r2SCAN+rVV10 predicts that the 237Np Mössbauer spectrum of Li2BiNpTe4 (P2/m, No. 10) has a neptunium isomer shift referenced to NpAl2 of 22 mm/s.

r2SCAN+rVV10 gives the 237Np Mössbauer spectrum of Rb3Ba2NpTe6 (C2/m, No. 12) a neptunium isomer shift referenced to NpAl2 of 0.00 mm/s.

r2SCAN meta-GGA predicts that the 237Np Mössbauer spectrum of Na2NpF8 (I4/mmm) has a neptunium isomer shift referenced to NpAl2 of -59 mm/s.